the Ir-Cu-Ag compound IrCu3Ag2 [P-3m1, no. 164] was studied in MACE-MPA-0 (machine-learned potential), where its volume per atom equals 14.5 Å³/atom.